DFT results

MACE-MPA-0 (machine-learned potential) run on ZrHfO4 [R-3m] finished: unit cell volume (hexagonal axes) = 200.9 Å³, number of atoms in the cell = 18
MACE-MPA-0 (machine-learned potential) run on WMoO6 [Imma] finished: unit cell volume = 466.1 Å³, number of formula units Z = 4